DFT results

With r²SCAN, we obtain for CaHg3As6O18Br2 (P1, no. 1) a unit cell volume (Z = 1) of 446.7 Å³ and a volume per atom of 14.89 Å³.